## Al2Ni3Sb2 in Cm
MACE-MPA-0 (machine-learned potential) results
conventional cell volume: 227.0 Å³
number of atoms in the cell: 14

## MgSc3Si in P4/nmm
r2SCAN results
cell volume V (10 atoms): 214.6 Å³

## NiRuIr2La2 in C2/m
PBEsol results
cell volume: 213.2 Å³
number of atoms in the cell: 12

## Ga3InS6 in P1
r²SCAN+rVV10 results
unit cell volume: 1349 Å³
number of formula units Z: 6

## BN in P-6m2
LDA results
volume of the unit cell (Z = 2): 34.00 Å³

## Co2MoTi3 in P4/mmm
MS-B86bl results
volume of the conventional unit cell: 83.52 Å³
number of atoms in the cell: 6

## HP3-silicon disulfide
PBE+D3(BJ) results
unit cell volume (12 atoms): 255.5 Å³

## Mo2V3Nb4 in P-3m1
r2SCAN results
volume of the unit cell: 143.2 Å³
number of atoms in the cell: 9

## alpha-quartz silica
rigid-ion Morse (force field) results
cell volume V (Z = 3): 114.0 Å³

## Al2CaAs2 in R-3m
LDA results
cell volume (hexagonal axes, Z = 3): 336.2 Å³

## Rb2SiSb2 in Ibam
r2SCAN results
unit cell volume: 790.4 Å³
number of formula units Z: 4

## YMgIr in P-62m
r2SCAN results
cell volume V (Z = 3): 184.0 Å³